- BaIrRhP2 (I-4m2): LAK cell volume 206.0 Å³, number of atoms in the cell 10